First-principles data

When ZnZr₂ in #139 is calculated with PBEsol, the unit cell volume (Z = 2) is 118.3 Å³.
We ran r2SCAN+rVV10 on PtSSe in #12 and found that its unit cell volume is 256.4 Å³ and its number of atoms in the cell is 12.
We ran optB88-vdW on Y₂AsTe in #166 and found that its unit cell volume (hexagonal axes, Z = 3) is 322.9 Å³.
When CdHg₃S₄ in #215 is calculated with PBEsol, the unit cell volume is 202.8 Å³, the number of formula units Z is 1 and the volume per atom is 25.35 Å³.
We ran PBE on InGa₂P₃ in #119 and found that its unit cell volume is 273.2 Å³ and its number of atoms in the cell is 12.
When ScCuSnSe2Te in Cmcm is calculated with PET-OMat-S (machine-learned potential), the unit cell volume (24 atoms) is 583.4 Å³.
We ran r2SCAN on Cu₃CdGaS₄ in #42 and found that its unit cell volume is 671.4 Å³ and its number of formula units Z is 4.
We ran r2SCAN+rVV10 on Na₂Se·5H₂O in #63 and found that its unit cell volume is 718.6 Å³ and its number of atoms in the cell is 72.
We ran PBEsol on NaLi₇F₈ in #225 and found that its unit cell volume (64 atoms) is 551.4 Å³.
When BiScO₃ in #140 is calculated with MACE-MPA-0 (machine-learned potential), the unit cell volume is 268.3 Å³ and the number of formula units Z is 4.
When HfTaSiGe in P21/m is calculated with optB88-vdW, the unit cell volume is 137.0 Å³ and the number of atoms in the cell is 8.
When ZnBiAlS4 in I-4 is calculated with PET-MAD-S 1.6+D3(BJ) (machine-learned potential), the unit cell volume (Z = 2) is 336.8 Å³.